Calculated properties

Q: What does r2SCAN give for the (001) face of Sr₂Ir₄InSb₃ (P-4m2, no. 115) (top layer Sr, then Ir)?
A: The vacuum work function is 2.13 eV.

Q: What does r2SCAN give for the (211) face of Mn₄Zn₃Ga (Im-3m, no. 229)?
A: The vacuum work function is 4.37 eV.

Q: What does r2SCAN give for the (111) face of B2 ruthenium monoaluminide (Pm-3m, no. 221) (top layer half a plane of Ru, then Al)?
A: The vacuum work function is 4.78 eV.

Q: What does r2SCAN give for the (010) face of CsHg (P-1, no. 2) (top layer Hg, then Cs)?
A: The vacuum work function is 2.08 eV.

Task: estimate the r2SCAN result for the (10-11) surface of EuMn2As2 (P-3m1) (ending in Mn over As).
Answer: vacuum work function 3.04 eV

Q: What does r2SCAN give for the (211) face of A15 Cr₃Ge (top layer Cr, then CrGe)?
A: The vacuum work function is 4.04 eV.

Q: What does r2SCAN give for the (100) face of scandium monotelluride (Fm-3m, no. 225)?
A: The vacuum work function is 3.47 eV.

Q: What does r2SCAN give for the (132) face of Cu₂PtO₅ (C2/c, no. 15) (top layer half a plane of Cu₂PtO₅, then Cu₂PtO₅ and Cu₂PtO₅)?
A: The vacuum work function is 6.45 eV.

Task: estimate the r2SCAN result for the (11-20) surface of WAl5 (P6322).
Answer: vacuum work function 4.25 eV

Q: What does r2SCAN give for the (103) face of W₃Si₄ (I4/mmm, no. 139)?
A: The vacuum work function is 4.98 eV.

Q: What does r2SCAN give for the (101) face of ordered In₂.₅Ga₀.₅Pb₂ (P4/m, no. 83)?
A: The vacuum work function is 3.94 eV.

Q: What does HSE06 give for the (001) face of BaCa₂Sn (Cmcm, no. 63) (film 13.5 angstroms in thickness)?
A: The vacuum work function is 2.42 eV.

Task: estimate the HSEsol result for the (001) face of Mn₃Si₄ (I4/mmm, no. 139) (film 9.2 angstroms in thickness).
Answer: vacuum work function 4.16 eV

Task: estimate the vdW-DF2 result for the (110) surface of Nb3Au2 (I4/mmm) (4.8 Å film).
Answer: vacuum work function 4.77 eV

Q: What does r²SCAN+SOC give for the (110) face of Ti₄MoBi (C2/m, no. 12) (film 12.9 angstroms in thickness)?
A: The vacuum work function is 3.89 eV.

Task: estimate the HSE03 result for a sheet of TaPdNiTe3.
Answer: vacuum work function 4.78 eV